DFT results

Cs2GeH4 in P21/m was studied in r2SCAN+rVV10 shifted to the HSE06 gap, where its refractive index along the b axis at 589 nm equals 1.72, its real part of the refractive index at 589 nm with the electric field 28° off the a axis equals 1.74 and its refractive index at 589 nm at 44° to the c axis equals 1.79.